First-principles data

| crystal | space group | functional | remark | result |
|---|---|---|---|---|
| Au2TeS | Cmc21 | DFT-PBEsol | doubtful | cell volume V (16 atoms) 374.8 Å³ |
| Be2NCl | I-42d | DFT (r2SCAN) | - | cell volume V 173.8 Å³; number of atoms in the cell 16; volume per atom 10.86 Å³ |